Q: What does r²SCAN give for NiPd3 (space group Pnnm) (remark: metallic, and in good metals electrons carry most of the heat)?
A: The bulk over shear modulus is 2.82, the longitudinal sound speed is 4.87 km/s, the transverse sound speed is 2.39 km/s, the mean sound speed is 2.68 km/s, the Debye temperature is 330 K and the minimum lattice thermal conductivity is 0.92 W/(m K).

Q: What does r²SCAN+U give for RbMnZrF7 (space group Cmcm)?
A: The bulk over shear modulus is 2.33, the longitudinal sound speed is 5.14 km/s, the transverse sound speed is 2.69 km/s, the mean sound speed is 3.00 km/s, the Debye temperature is 361 K and the minimum lattice thermal conductivity is 0.95 W/(m K).